* InGa3P3As (space group No. 38): r²SCAN cell volume (16 atoms) 355.2 Å³
* YPd4Cu6Au2 (space group No. 71): r²SCAN cell volume 381.2 Å³, number of atoms in the cell 26
* Mo3S2Cl6 (space group No. 156): PBEsol cell volume 255.6 Å³, number of atoms in the cell 11, volume per atom 23.24 Å³
* Na2HfWO6 (space group No. 148): PBEsol cell volume (hexagonal axes) 359.8 Å³, number of atoms in the cell 30
* MnAl3 (space group No. 221): r²SCAN (remark: doubtful) cell volume (4 atoms) 59.57 Å³
* NbGa5 (space group No. 123): PBE cell volume (6 atoms) 104.3 Å³
* BaAlSn (space group No. 187): vdW-DF2 cell volume (Z = 1) 106.8 Å³, volume per atom 35.60 Å³
* ScSi2TaO8 (space group No. 119): PBE cell volume (Z = 2) 256.6 Å³